Simulation summary

* orthorhombic ordered CoNiSn₀.₅Si₀.₅ (Pmc2₁, #26), 1 + 1 superlattice: DFT (PBEsol) formation energy from the elements -0.27 eV/atom
* In4GaP4Sb (Imm2): r2SCAN+SOC formation energy from the elements -0.32 eV/atom
* Sr2Pt4In3 (Cmce): r2SCAN meta-GGA formation energy from the elements -0.81 eV/atom
* Mg2AlSi2 (Immm): MACE-MPA-0 (machine-learned potential) formation energy from the elements 0.03 eV/atom
* Ga3AlAs4 (Amm2): DFT (PBEsol) formation energy from the elements -0.34 eV/atom
* rhombohedral Ga₄NP₂As (R3m, #160): PET-OMat-S (machine-learned potential) formation energy from the elements -0.23 eV/atom
* Ti5Al2C3 (R-3m): r2SCAN meta-GGA formation energy from the elements -0.85 eV/atom
* AuCu3-type ScIn₃: r2SCAN meta-GGA formation energy from the elements -0.40 eV/atom
* orthorhombic Hf₂WSi₆ (C222, #21): HSE06 hybrid DFT (remark: doubtful: it includes the strain energy of another functional's geometry) formation energy from the elements -0.44 eV/atom
* hexagonal GdAgO₂ (P6₃/mmc, #194): r2SCAN meta-GGA formation energy from the elements -2.38 eV/atom
* double perovskite BaNdMn₂O₆: DFT (PBEsol) formation energy from the elements -2.52 eV/atom
* monoclinic Rb₂SrNpS₄ (P2/m, #10): r2SCAN+rVV10 formation energy from the elements -1.91 eV/atom
* rhombohedral KLi₄NBr₂ (R-3m, #166): DFT-LDA (remark: doubtful: it includes the strain energy of another functional's geometry) formation energy from the elements -1.19 eV/atom
* hexagonal AgSe (P6₃mc, #186): r2SCAN meta-GGA formation energy from the elements 0.09 eV/atom
* monoclinic In₄Se₃S₂ (C2/m, #12): r2SCAN+rVV10 formation energy from the elements -0.65 eV/atom
* orthorhombic RbDy₂Ag₃Te₅ (Cmcm, #63): r2SCAN+rVV10 formation energy from the elements -1.03 eV/atom